Q: What does r²SCAN+rVV10 give for C₁₇H₁₉Co (P2₁, monoclinic)?
A: The volume of the unit cell is 643.8 Å³ and the number of formula units Z is 2.

Task: estimate the r²SCAN+U result for CuOsF₆ (P1̄, triclinic).
Answer: volume of the unit cell 100.7 Å³ and number of formula units Z 1

Q: What does PET-OMat-S+D3(BJ) (machine-learned potential) give for Sn₂TeSe₆ (P3̄1m, trigonal)?
A: The volume of the unit cell (Z = 1) is 234.5 Å³.

Q: What does r2SCAN give for rock salt InN (Fm3̄m, cubic)?
A: The volume of the unit cell (Z = 4) is 100.9 Å³.

Task: estimate the LDA result for Bi2Pd (I4/mmm).
Answer: volume of the unit cell 140.8 Å³ and number of atoms in the cell 6

Q: What does MACE-MPA-0 (machine-learned potential) give for BaScTi2O6 (P4/mmm)?
A: The volume of the unit cell is 122.4 Å³, the number of formula units Z is 1 and the volume per atom is 12.24 Å³.

Task: estimate the r2SCAN result for VOs₈Al₅B₄ (P4/mmm, tetragonal).
Answer: volume of the unit cell 215.5 Å³, number of atoms in the cell 18 and volume per atom 11.97 Å³

Q: What does r²SCAN+U+rVV10 give for CrICl₂ (C2/m, monoclinic)?
A: The volume of the unit cell (16 atoms) is 422.9 Å³ and the volume per atom is 26.43 Å³.